{"formula": "cubic GaRhRuTi", "sg": "F-43m, No. 216", "xc": "r²SCAN", "⟨q_Bader⟩(Ti) [e]": 1.50, "⟨q_Bader⟩(Ru) [e]": -0.87, "⟨q_Bader⟩(Rh) [e]": -1.00, "⟨q_Bader⟩(Ga) [e]": 0.37}
{"formula": "triclinic Rb2Cu(H2P2O7)2·2H2O", "sg": "P-1, No. 2", "xc": "r2SCAN+U", "⟨q_Bader⟩(Rb) [e]": 0.92, "⟨q_Bader⟩(Cu) [e]": 1.39, "⟨q_Bader⟩(H) [e]": 0.65, "⟨q_Bader⟩(P) [e]": 3.87, "⟨q_Bader⟩(O) [e]": -1.49}
{"formula": "rhombohedral RuCu3O6", "sg": "R-3, No. 148", "xc": "r2SCAN+U", "⟨q_Bader⟩(Cu) [e]": 1.25, "⟨q_Bader⟩(Ru) [e]": 2.21, "⟨q_Bader⟩(O) [e]": -0.99}
{"formula": "orthorhombic AuTa2", "sg": "Fmmm, No. 69", "xc": "r²SCAN", "⟨q_Bader⟩(Ta) [e]": 0.47, "⟨q_Bader⟩(Au) [e]": -0.95}
{"formula": "Ru-1212 (RuCu2EuSr2O8)", "sg": "P4/mmm, No. 123", "xc": "r2SCAN+U", "⟨q_Bader⟩(Sr) [e]": 1.65, "⟨q_Bader⟩(Eu) [e]": 2.04, "⟨q_Bader⟩(Cu) [e]": 1.12, "⟨q_Bader⟩(Ru) [e]": 2.15, "⟨q_Bader⟩(O) [e]": -1.22}
{"formula": "orthorhombic Ga4Ir5Sr2", "sg": "Fmmm, No. 69", "xc": "r²SCAN", "⟨q_Bader⟩(Sr) [e]": 1.44, "⟨q_Bader⟩(Ir) [e]": -0.96, "⟨q_Bader⟩(Ga) [e]": 0.48}
{"formula": "Rb2PdP2", "sg": "Cmcm", "xc": "r2SCAN+rVV10", "⟨q_Bader⟩(Rb) [e]": 0.76, "⟨q_Bader⟩(Pd) [e]": -0.22, "⟨q_Bader⟩(P) [e]": -0.66}
{"formula": "orthorhombic strontium metaborate", "sg": "Cccm, No. 66", "xc": "r²SCAN", "⟨q_Bader⟩(Sr) [e]": 1.69, "⟨q_Bader⟩(B) [e]": 2.41, "⟨q_Bader⟩(O) [e]": -1.63}
{"formula": "monoclinic CePb2RbCl8", "sg": "P2/m, No. 10", "xc": "r2SCAN+U", "⟨q_Bader⟩(Rb) [e]": 0.87, "⟨q_Bader⟩(Pb) [e]": 1.37, "⟨q_Bader⟩(Ce) [e]": 2.11, "⟨q_Bader⟩(Cl) [e]": -0.72}
{"formula": "orthorhombic ZnCa11Sb9", "sg": "Iba2, No. 45", "xc": "r2SCAN+rVV10", "⟨q_Bader⟩(Ca) [e]": 1.39, "⟨q_Bader⟩(Zn) [e]": 0.09, "⟨q_Bader⟩(Sb) [e]": -1.70}
{"formula": "tetragonal Au4RbCsP2", "sg": "I-4m2, No. 119", "xc": "r2SCAN+rVV10", "⟨q_Bader⟩(Cs) [e]": 0.81, "⟨q_Bader⟩(Rb) [e]": 0.84, "⟨q_Bader⟩(Au) [e]": -0.33, "⟨q_Bader⟩(P) [e]": -0.17}
{"formula": "Y2Pt3AgGa4", "sg": "P-4m2", "xc": "r²SCAN", "⟨q_Bader⟩(Y) [e]": 1.83, "⟨q_Bader⟩(Pt) [e]": -1.56, "⟨q_Bader⟩(Ag) [e]": -0.35, "⟨q_Bader⟩(Ga) [e]": 0.34}